According to r²SCAN, Lu3Zr4N8 [C2/m] has a unit cell volume (Z = 2) of 395.4 Å³.
According to PET-OMat-S (machine-learned potential), Ca8Zn6AlCd [Cmmm] has a unit cell volume of 818.8 Å³ and a number of formula units Z of 2.
At the r²SCAN+rVV10 level, RbSiH2F3 [R3m] shows a unit cell volume (hexagonal axes) of 711.9 Å³, a number of atoms in the cell of 42 and a volume per atom of 16.95 Å³.
At the GGA-PBEsol level, Ba2SnPbO6 [P4/mmm] shows a unit cell volume of 148.8 Å³, a number of formula units Z of 1 and a volume per atom of 14.88 Å³.
According to AM05, Pb4S3Se [C2/m] has a unit cell volume of 423.9 Å³, a number of formula units Z of 2 and a volume per atom of 26.50 Å³.
According to SevenNet-l3i5 (machine-learned potential), CrPt [Pmma] has a unit cell volume of 55.28 Å³ and a number of formula units Z of 2.
According to revPBE+D3(BJ), pyrite-type ZnSe2 [Pa-3] has a unit cell volume of 240.4 Å³ and a number of atoms in the cell of 12.
At the HSE12 level, Sc2ZnAl [P4/mmm] shows a unit cell volume (4 atoms) of 75.86 Å³ and a volume per atom of 18.97 Å³.
At the PET-OMat-S (machine-learned potential) level, U2OsC2 [I4/mmm] shows a unit cell volume (Z = 2) of 148.9 Å³.
At the r²SCAN level, SrNiGe [Pnma] shows a unit cell volume of 270.5 Å³ and a number of formula units Z of 4.
According to HSE, Ca3NbO5 [P21/c] has a unit cell volume of 943.2 Å³, a number of formula units Z of 8 and a volume per atom of 13.10 Å³.
At the r²SCAN+rVV10 level, Rb2MgGeBr6 [P2_1/c] shows a unit cell volume (Z = 4) of 1208 Å³.
At the r²SCAN+U level, CaBiFeO4 [P2_12_12_1] shows a unit cell volume of 373.8 Å³ and a number of formula units Z of 4.
According to GGA-PBE, Ti2NbAl5 [Pmm2] has a unit cell volume of 129.3 Å³ and a number of formula units Z of 1.
According to GGA-PBEsol, ordered Al0.75In0.25As [P-43m] has a unit cell volume of 192.9 Å³ and a number of atoms in the cell of 8.
According to SevenNet-0 (machine-learned potential), Ti2TaNbO8 [Immm] has a unit cell volume of 275.4 Å³ and a number of formula units Z of 2.